First-principles data

| Formula | Space group | Functional | Electronic band gap (DFT, GLLB-SC) [eV] |
|---|---|---|---|
| SrSn2O3 | No. 54 | GLLB-SC | 3.47 |